r2SCAN meta-GGA gives Ba2EuReO6 (space group Fm-3m) a Ba-5d N(EF) per eV per Ba atom of 0.071, a Eu-5d N(EF) per eV per Eu atom of 0.11, a Eu-4f N(EF) per eV per Eu atom of 1.82, a Re-5d N(EF) per eV per Re atom of 1.40 and an O-2p N(EF) per eV per O atom of 0.17.
r2SCAN meta-GGA predicts that orthorhombic Zn2SnSiN4 (space group Pmn21) (300 K) has a phonon frequency below which 50% of the heat is carried of 69 cm^-1 and a phonon frequency below which 90% of the heat is carried of 112 cm^-1.
r2SCAN meta-GGA predicts that rhombohedral Sr3CaPtO6 (space group R-3c) has a r2SCAN gap without SOC of 2.83 eV.
r2SCAN+rVV10 gives triclinic CuInI3Br (space group P1) an energy offset between the first and second valence bands of 0.01 eV.
r2SCAN meta-GGA predicts that Sc2GaP (space group Cmcm) has a worst-axis resistivity scaling figure of merit ρ0 × λ of 90.7 ×10⁻¹⁶ Ω m².
HSE06 hybrid DFT gives Li at an interstitial site in a-LaHfO (atomic ratio La:Hf:O = 18.2:18.2:63.6) (site-averaged) (remark: this method failed its lab check; a learned potential made the glass; the carrier often lies away from the defect) a donor level (0/+) above Ev of 4.51 eV and a donor level (0/+) below Ec of 0.82 eV.
r2SCAN with HSE06 band edges gives interstitial H in two-layer pseudowollastonite (CaSiO3) (space group C2/c) (in the growth that favours it most) an energy of defect formation with the Fermi level at the gap centre of 1.07 eV.
r2SCAN meta-GGA gives monoclinic BaSr5 (space group C2/m) a minimum Sr–Sr interatomic distance of 4.14 angstrom and a shortest Ba–Sr bond length of 4.26 angstrom.
DFT (PBEsol) gives IrPb2 (space group Fm-3m) an average volume per atom of 23.9 Å3/atom.
r2SCAN with HSE06 band edges gives H at an interstitial site in orthorhombic Y2WO6 (space group P212121) a photoluminescence linewidth at 300 K for recombination of a valence-band hole with the defect in charge state 0 of 0.68 eV.
HSE06 with spin–orbit coupling gives orthorhombic CaAg2GeSe4 (space group I222) a S (undoped, τ ∝ 1/DOS, 300 K) of -546 μV/K, a S (undoped, τ ∝ 1/DOS, 600 K) of -164 μV/K and a S (undoped, τ ∝ 1/DOS, 900 K) of -29 μV/K.
r2SCAN meta-GGA predicts that triclinic Eu2(C2O4)(HPO3)2·4H2O (space group P-1) has an energy above the hull (EAH) of 108 meV per atom, a cohesive energy of the solid of 4.66 eV/atom and a mass density of 3.20 g/cc.
r2SCAN meta-GGA predicts that Rb3Bi3Te2SSe3 (space group Cm) has a lowest ω_opt(Γ) (< 0 if imaginary) of 32.83 cm^-1.
r2SCAN+rVV10 gives monoclinic K2AcBiTe4 (space group P2/m) an electron band mass of 0.29 mₑ.
DFT-LDA gives cubic AlVO4 (space group F-43m) ((001)-plane biaxial strain: +2%) (remark: without LO-TO splitting) a top zone-centre optical mode of 1038 cm^-1.
HSE06 hybrid DFT predicts that orthorhombic Cs2Mn2InAsF6 (space group C2221) has a mean altermagnetic spin-splitting energy calculated with the HSE06 hybrid functional of 0.129 eV.
r2SCAN+rVV10 gives Pb2O3(100) [P21/c] grown on BaMg2Sb2(10-11) [P-3m1] a work of separation per unit area of 0.896 J/m², a shortest distance across the interface of 1.93 angstrom and an interface dipole Δ of 0.363 eV.
r2SCAN meta-GGA gives orthorhombic KPt5Ge2 (space group Immm) a density of states at the Fermi energy of 0.38 per eV per atom.
HSE06 hybrid DFT gives Mg vacancy in AgMgGaSe3 (space group Cm) (remark: further charges may be stable) a double acceptor level (2-/-) above Ev of 0.47 eV and a double acceptor level (2-/-) below Ec of 0.83 eV.
r2SCANh predicts that rhombohedral ScSiSe3 (space group R-3) ((0001)-plane biaxial strain: +4.5%, cell clamped out of plane) has a calculated band-gap energy of 2.20 eV.
r2SCAN+U and HSE06 predicts that monoclinic CaWF5 (space group C2/c) has a band center of the strongest IR absorption of 490 cm^-1, a highest infrared intensity among the vibrational modes of 690 km/mol, a sum of IR intensities of 1997 km/mol and a highest longitudinal-optic (LO) polar mode frequency of 625 cm^-1.
r2SCAN+rVV10 gives tetragonal BaSr2SiO (space group P4/mmm) an average volume of barium atoms by Bader partitioning of 27.1 Å^3, an average volume of strontium atoms by Bader partitioning of 20.7 Å^3, an average volume of silicon atoms by Bader partitioning of 51.1 Å^3 and an average volume of oxygen atoms by Bader partitioning of 15.6 Å^3.
r2SCAN+rVV10 with HSE06 band edges gives N on Te's site in Cs2Te3 (space group Cmc21) (site 4a at 0 0.28 0.65, in the growth that favours it most) a formation energy in the +1 charge state with the Fermi level at the valence band maximum of 3.67 eV, a formation energy in the 0 charge state with the Fermi level at the valence band maximum of 3.89 eV and a formation energy in the -1 charge state with the Fermi level at the valence band maximum of 5.16 eV.
r2SCAN meta-GGA gives cubic WN (space group Pm-3m) an average volume of tungsten atoms by Bader partitioning of 12.3 Å^3 and an average volume of nitrogen atoms by Bader partitioning of 10.7 Å^3.
r2SCAN meta-GGA gives tetragonal MnPd15Sb4 (space group P4/mmm) a N(EF) with SOC of 0.41 per eV per atom.
r2SCAN meta-GGA gives CaRu2O6 (space group P-31m) (remark: without scattering by spins) a r2SCAN-BTE κl ∥ a at 300 K of 10.54 W/m-K, a lattice thermal cond. κ_latt ∥ b (T = 300 K, r2SCAN, Boltzmann eq.) of 10.54 W/m-K, a lattice thermal conductivity along the c axis at 300 K (BTE, r2SCAN) of 4.73 W/m-K, a κL (avg., isotopically pure, 300 K, r2SCAN-BTE) of 8.76 W/m-K and a largest eigenvalue of κ_lat (r2SCAN, phonon BTE, T = 300 K) of 10.54 W/m-K.
r2SCAN meta-GGA predicts that the (110) surface of Hf4IrAu (space group P4/mmm) (4.6 Å film) has a workfunction of 4.01 eV.
SevenNet-0 (machine-learned potential) predicts that hexagonal Ni2Si (space group P-62m) (remark: doubtful: it relaxed to a cell whose proportions differ from the given one's by over 8%) has a lowest ω_opt(Γ) (< 0 if imaginary) of 111.0 cm^-1.
r2SCAN+rVV10 gives orthorhombic BaSr3S4 (space group Cmmm) a Pugh's ratio B/G of 1.58, a P-wave velocity VP of 5.00 km/s, a transverse acoustic velocity of 2.93 km/s, a vm of 3.25 km/s, a TD of 316 K and a minimum lattice thermal conductivity κ_min of 0.65 W/m-K.
r2SCAN meta-GGA predicts that orthorhombic La2ZnScSe5 (space group Cmc21) has a Vzz(Zn) of 6.01 ×10²¹ V/m², an electric field gradient asymmetry η at the zinc nucleus of 0.10, a size of the Zn NMR quadrupolar coupling CQ of 17.7 MHz, a highest nuclear quadrupole resonance frequency of zinc of 5.31 MHz, a Vzz(Sc) of 0.46 ×10²¹ V/m² and an electric field gradient asymmetry η at the scandium nucleus of 0.99.
r2SCAN meta-GGA gives Au3O2(CO3)2 (space group P21/c) an electron effective mass along the b axis of 1.5 mₑ, an electron effective mass at 26° from [101] of 4.8 mₑ and an electron effective mass at 17° from [10−1] of 21 mₑ.
r2SCAN with HSE06 band edges predicts that substitutional Zr on the Y site in orthorhombic CaY2S4 (space group Pnma) (Wyckoff position 4c at (0.35, 0.25, 0.3)) (remark: further charges may be stable) has a donor level (0/+) above Ev of 2.10 eV and a donor level (0/+) below Ec of 0.37 eV.